When Pnma IrGe(011) on Pnma YCrO3(001) is calculated with r²SCAN+rVV10, the shortest interatomic distance across the interface is 1.89 Å. We ran PBEsol on HfTiMoCo in P4mm and found that its ΔHf is -0.23 eV atom⁻¹. We ran r2SCAN on AcFeN2 in P3_121 and found that its absolute value of the spin moment μS at the Fe site (SOC included) is 2.99 Bohr magnetons. When Tb4MgIr in F-43m is calculated with r2SCAN, the unscreened free-electron (Drude) plasma energy is 1.55 eV, the lowest plasmon energy ħω_pl is 12.65 eV, the solar absorptivity of the opaque material is 41 %, the VLT (10 nm film) is 21 % and the average interband ε₂ between 800 and 2500 nm is 42. We ran r2SCAN on SrGa2Ge2O8 in P2_1/c and found that its energy above the hull (EAH) is 0.0 meV atom⁻¹, its E_coh per atom is 5.13 eV atom⁻¹ and its D_calc is 4.33 g/cc. When Ba4Pt2Au5 in P2/m is calculated with r2SCAN, the C_abs/V of a small sphere in water (400–700 nm) is 16 μm²/μm³ and the C_abs/V of a small sphere in water (700–1350 nm) is 6.6 μm²/μm³. We ran r²SCAN+rVV10 with HSE06 band edges on Sn on Sb's site in Ba5Sb4 in Cmce (site 8f at 0 0.11 0.61, in the growth that favours it most) (remark: further charges may be stable) and found that its formation energy E_f of the defect with charge 0 for a Fermi level at the top of the valence band is 0.38 eV and its formation energy E_f of the defect with charge -1 for a Fermi level at the top of the valence band is 0.48 eV. We ran r²SCAN+rVV10 on C14H8AgN3O3 in P-1 and found that its Vzz(Ag) is 15.3 ×10²¹ V/m² and its asymmetry parameter of the electric field gradient at Ag is 0.98. When Au2CaSnS3Te in Cm is calculated with PET-MAD-S 1.6 (machine-learned potential), the frequency of the lowest Γ-point optical mode (negative values denote imaginary frequencies) is 39.20 cm^-1. When PbPdBr5 in C2/c is calculated with r²SCAN+rVV10, the energy above the hull (EAH) is 36 meV atom⁻¹, the E_coh per atom is 2.75 eV atom⁻¹ and the D_calc is 5.55 g/cc. When Ni2GaSbO6 in R3 is calculated with r²SCAN+U, the magnetic moment per atom is 0.00 μ_B/atom. We ran r²SCAN+SOC on Bi2SnO5 in Pnma and found that its spin-orbit-induced spin splitting in the valence band is 0.00 meV, its valence-band spin-splitting coefficient α is 0.00 eV Å, its conduction band spin-splitting energy is 0.00 meV and its spin-splitting parameter α of the conduction band is 0.00 eV Å. We ran r²SCAN+rVV10 on CsYbGaS3 in Cmcm and found that its Vzz(Cs) is 5.67 ×10²¹ V/m², its asymmetry parameter of the electric field gradient at Cs is 0.66, its magnitude of CQ(Cs) is 0.470 MHz, its frequency of the uppermost Cs NQR line is 0.096 MHz, its Vzz(Ga) is -7.44 ×10²¹ V/m² and its asymmetry parameter of the electric field gradient at Ga is 0.64. We ran r2SCAN on NbGe3 in P2221 and found that its ΔHf is -0.14 eV atom⁻¹. When RhCu5 in P2/m is calculated with optB88-vdW+SOC, the magnetic moment per atom is 0.02 μ_B/atom. When the Ti2TaMo2 (0001) surface in R-3m (13.9 Å slab) is calculated with LDA, the D(E) averaged from about 0.2 eV below to about 0.2 eV above EF is 1.158 states/eV per atom.